monoclinic calcium gold oxide (Ca₄Au₂O) [P2₁/m, no. 11]
functional: DFT-PBEsol
cell volume V (14 atoms): 355.2 Å³

Mo3NbC2N2 [R-3m]
functional: DFT-PBEsol
cell volume V (hexagonal axes, Z = 3): 246.7 Å³